Computed values

Compound	Space group	Case	Functional	Remark	Result
La3PtAl3Ge2	P-62m	-	r2SCAN	-	nearest-neighbour Pt–Al distance 2.72 Å; nearest-neighbour Al–Ge distance 2.96 Å; nearest-neighbour La–Pt distance 3.04 Å
CaPb2WO6	Pa-3	-	r2SCAN	-	E_form -2.16 eV per atom
ordered AgIn0.5Ga0.5Se2	I-4	substitutional manganese on the gallium site	r²SCAN+rVV10 with HSE06 band edges	further charges may be stable	zero-phonon transition energy for electron capture by the q = 0 defect 0.62 eV; lattice relaxation energy for electron capture by the 0 charge state 0.12 eV; PL peak position for radiative electron capture by the 0 charge state 0.50 eV; PL band width W(300 K) for electron capture by the 0 state 0.18 eV
Mn2ZrGe4O12	P4/nbm	at T = 600 K	r²SCAN+U	-	κ_lat 2.4 W/mK; κ_lat without phonon-isotope scattering 2.4 W/mK; phonon thermal conductivity κph in grains of size 100 nm 2.0 W/mK; phononic thermal diffusivity 0.76 mm²/s; isochoric heat capacity Cv 3.14 MJ/(m³ K); heat-capacity-weighted phonon–phonon linewidth in per cent of frequency 4.9
Zr2TiWN4	C2/m	-1% biaxial strain in the (100) plane	PET-OMat-S (machine-learned potential)	-	strain energy per atom 2.704 meV atom⁻¹; avg. in-plane stress (+ = tension) -3.950 GPa
RuTcO4	P2_1	-	r2SCAN	-	calculated electronic band gap 0.07 eV
MgZn2BeO4	I-42m	-	r2SCAN	-	volumetric mass density 4.58 g/cm^3; energy relative to competing phases 76 meV atom⁻¹; cohesive energy Ec 4.71 eV per atom
LaCuOS (lanthanum copper oxysulfide)	P4/nmm	p-type transport	HSE06 + spin-orbit coupling	-	(PF/τ)_max (300 K) 12 ×10¹⁰ W/(m K² s); (PF/τ)_max (600 K) 26 ×10¹⁰ W/(m K² s); (PF/τ)_max (900 K) 39 ×10¹⁰ W/(m K² s)
Mg2CoO3	Immm	-	PBEsol	not the ground state	volume per atom 9.2 Å³/atom
V2MoPt	P4/mmm	-	r2SCAN	-	Re(ε) at 633 nm -7.5; ε″(633 nm) 35
TlAgHfS3	P21/m	-	HSE06	-	calculated electronic band gap 1.94 eV
EuAg2Zn3	P6/mmm	-	r2SCAN	-	electric field gradient Vzz at Zn 3.39 ×10²¹ V/m²; zinc electric field gradient (EFG) asymmetry parameter 0.99; absolute value of the nuclear quadrupole coupling constant of zinc 10.0 MHz; highest Zn NQR frequency 2.65 MHz